First-principles data

When AgPd<sub>5</sub> (space group C2/m, #12) (under biaxial strain of +1% in the (001) plane) is calculated with EAM (force field), the E(ε) − E(0) is 2.282 meV/atom and the direction-averaged in-plane stress σ<sub>ip</sub> (positive for tension) is 2.354 GPa.